Simulation summary

When orthorhombic TlCuHfSe₃ (space group Cmcm, no. 63) (at 300 kelvin) is calculated with r2SCAN meta-GGA, the frequency ω at which the normalized cumulative κ_L of 100 nm grains reaches 50% is 62 cm-1 and the frequency ω at which the normalized cumulative κ_L of 100 nm grains reaches 90% is 130 cm-1.

We ran r2SCAN meta-GGA on LaBN2 (space group P-1) (at 600 K) and found that its frequency ω at which the normalized cumulative κ_L of 100 nm grains reaches 50% is 68 cm-1 and its frequency ω at which the normalized cumulative κ_L of 100 nm grains reaches 90% is 284 cm-1.

When cubic Ba₂CuTaO₆ (space group Fm3̄m, no. 225) (at 600 kelvin) is calculated with r2SCAN meta-GGA, the frequency ω at which the normalized cumulative κ_L of 100 nm grains reaches 50% is 83 cm-1 and the frequency ω at which the normalized cumulative κ_L of 100 nm grains reaches 90% is 346 cm-1.

We ran r2SCAN meta-GGA on monoclinic Sr₆Y₂Al₄O₁₅ (space group C2, no. 5) (at 300 kelvin) and found that its frequency ω at which the normalized cumulative κ_L of 100 nm grains reaches 90% is 430 cm-1.

We ran r2SCAN meta-GGA on orthorhombic Hf₂ZrN₄ (space group Cmcm, no. 63) (at 300 kelvin) and found that its frequency ω at which the normalized cumulative κ_L of 100 nm grains reaches 50% is 120 cm-1 and its frequency ω at which the normalized cumulative κ_L of 100 nm grains reaches 90% is 258 cm-1.

When O3-NaCoO₂ (at 600 kelvin) is calculated with r2SCAN+U, the frequency ω at which the normalized cumulative κ_L of 100 nm grains reaches 50% is 180 cm-1 and the frequency ω at which the normalized cumulative κ_L of 100 nm grains reaches 90% is 361 cm-1.

When monoclinic Na₂Ti₆O₁₃ (space group C2/m, no. 12) (at 300 kelvin) is calculated with r2SCAN meta-GGA, the frequency ω at which the normalized cumulative κ_L of 100 nm grains reaches 50% is 190 cm-1 and the frequency ω at which the normalized cumulative κ_L of 100 nm grains reaches 90% is 477 cm-1.

When monoclinic FeU₂S₅ (space group C2/c, no. 15) (at 300 kelvin) is calculated with r2SCAN meta-GGA, the frequency ω at which the normalized cumulative κ_L of 100 nm grains reaches 50% is 45 cm-1 and the frequency ω at which the normalized cumulative κ_L of 100 nm grains reaches 90% is 132 cm-1.

When cubic CrSbSe (space group P2₁3, no. 198) (at 300 kelvin) is calculated with r2SCAN meta-GGA, the frequency ω at which the normalized cumulative κ_L of 100 nm grains reaches 50% is 65 cm-1 and the frequency ω at which the normalized cumulative κ_L of 100 nm grains reaches 90% is 101 cm-1.

We ran r2SCAN meta-GGA on rhombohedral Zn₂GaCr₃Se₈ (space group R3̄m, no. 166) (at 600 kelvin) and found that its frequency ω at which the normalized cumulative κ_L of 100 nm grains reaches 50% is 54 cm-1 and its frequency ω at which the normalized cumulative κ_L of 100 nm grains reaches 90% is 137 cm-1.

When 2H-AuAlO₂ (at 600 kelvin) is calculated with r2SCAN meta-GGA, the frequency ω at which the normalized cumulative κ_L of 100 nm grains reaches 50% is 155 cm-1 and the frequency ω at which the normalized cumulative κ_L of 100 nm grains reaches 90% is 411 cm-1.

When monoclinic HfZrTiPd₄As₄ (space group Pm, no. 6) (at 600 kelvin) is calculated with r2SCAN meta-GGA, the frequency ω at which the normalized cumulative κ_L of 100 nm grains reaches 50% is 45 cm-1 and the frequency ω at which the normalized cumulative κ_L of 100 nm grains reaches 90% is 84 cm-1.

We ran r2SCAN meta-GGA on BaTiIrO6 (space group P312) (at 300 K) and found that its frequency ω at which the normalized cumulative κ_L of 100 nm grains reaches 50% is 55 cm-1 and its frequency ω at which the normalized cumulative κ_L of 100 nm grains reaches 90% is 149 cm-1.

We ran r2SCAN meta-GGA on cubic Ba₂ZnIrO₆ (space group Fm3̄m, no. 225) (at 300 kelvin) and found that its frequency ω at which the normalized cumulative κ_L of 100 nm grains reaches 50% is 84 cm-1 and its frequency ω at which the normalized cumulative κ_L of 100 nm grains reaches 90% is 202 cm-1.

We ran r2SCAN+U on monoclinic Fe₆O₇F₅ (space group C2, no. 5) (at 600 kelvin) and found that its frequency ω at which the normalized cumulative κ_L of 100 nm grains reaches 50% is 88 cm-1 and its frequency ω at which the normalized cumulative κ_L of 100 nm grains reaches 90% is 262 cm-1.

When MgAl2VO6 (space group P1) (at 300 K) is calculated with r2SCAN+U, the frequency ω at which the normalized cumulative κ_L of 100 nm grains reaches 50% is 142 cm-1 and the frequency ω at which the normalized cumulative κ_L of 100 nm grains reaches 90% is 328 cm-1.

We ran r2SCAN+rVV10 on orthorhombic PbO (space group Pmn2₁, no. 31) (at 300 kelvin) and found that its frequency ω at which the normalized cumulative κ_L of 100 nm grains reaches 50% is 51 cm-1 and its frequency ω at which the normalized cumulative κ_L of 100 nm grains reaches 90% is 231 cm-1.

We ran r2SCAN+rVV10 on V3MoS8 (space group Cm) (at 600 K) and found that its frequency ω at which the normalized cumulative κ_L of 100 nm grains reaches 50% is 121 cm-1 and its frequency ω at which the normalized cumulative κ_L of 100 nm grains reaches 90% is 220 cm-1.

We ran r2SCAN+U on SrBiFeTiO6 (space group R3) (at 300 K) and found that its frequency ω at which the normalized cumulative κ_L of 100 nm grains reaches 50% is 60 cm-1 and its frequency ω at which the normalized cumulative κ_L of 100 nm grains reaches 90% is 248 cm-1.

We ran r2SCAN+rVV10 on Ag2AlTe3 (space group Cc) (at 300 K) and found that its frequency ω at which the normalized cumulative κ_L of 100 nm grains reaches 50% is 23 cm-1 and its frequency ω at which the normalized cumulative κ_L of 100 nm grains reaches 90% is 79 cm-1.

We ran r2SCAN meta-GGA on LaCuHf2N4 (space group Cmcm) (at 300 K) and found that its frequency ω at which the normalized cumulative κ_L of 100 nm grains reaches 50% is 100 cm-1 and its frequency ω at which the normalized cumulative κ_L of 100 nm grains reaches 90% is 253 cm-1.

We ran r2SCAN meta-GGA on MgAgAs-type ErPtSb (at 600 kelvin) and found that its frequency ω at which the normalized cumulative κ_L of 100 nm grains reaches 50% is 65 cm-1 and its frequency ω at which the normalized cumulative κ_L of 100 nm grains reaches 90% is 132 cm-1.

We ran r2SCAN meta-GGA on half-Heusler DyNiSb (at 600 kelvin) and found that its frequency ω at which the normalized cumulative κ_L of 100 nm grains reaches 50% is 80 cm-1 and its frequency ω at which the normalized cumulative κ_L of 100 nm grains reaches 90% is 145 cm-1.

We ran r2SCAN meta-GGA on monoclinic Lu₂O₃ (space group C2/m, no. 12) (at 300 kelvin) and found that its frequency ω at which the normalized cumulative κ_L of 100 nm grains reaches 50% is 85 cm-1 and its frequency ω at which the normalized cumulative κ_L of 100 nm grains reaches 90% is 197 cm-1.

When MnH2P2O7 (space group C2/c) (at 300 K) is calculated with r2SCAN+U, the frequency ω at which the normalized cumulative κ_L of 100 nm grains reaches 50% is 69 cm-1 and the frequency ω at which the normalized cumulative κ_L of 100 nm grains reaches 90% is 201 cm-1.

When monoclinic EuMoO₄F (space group P2₁/c, no. 14) (at 600 kelvin) is calculated with r2SCAN meta-GGA, the frequency ω at which the normalized cumulative κ_L of 100 nm grains reaches 50% is 51 cm-1 and the frequency ω at which the normalized cumulative κ_L of 100 nm grains reaches 90% is 754 cm-1.

When orthorhombic Cs₂WS₄ (space group Pnma, no. 62) (at 300 kelvin) is calculated with r2SCAN+rVV10, the frequency ω at which the normalized cumulative κ_L of 100 nm grains reaches 50% is 25 cm-1 and the frequency ω at which the normalized cumulative κ_L of 100 nm grains reaches 90% is 57 cm-1.

We ran r2SCAN+rVV10 on monoclinic Ta₃SBr₇ (space group Cm, no. 8) (at 600 kelvin) and found that its frequency ω at which the normalized cumulative κ_L of 100 nm grains reaches 50% is 40 cm-1 and its frequency ω at which the normalized cumulative κ_L of 100 nm grains reaches 90% is 92 cm-1.

When monoclinic Lu₂GeO₅ (space group P2₁/c, no. 14) (at 300 kelvin) is calculated with r2SCAN meta-GGA, the frequency ω at which the normalized cumulative κ_L of 100 nm grains reaches 50% is 56 cm-1 and the frequency ω at which the normalized cumulative κ_L of 100 nm grains reaches 90% is 178 cm-1.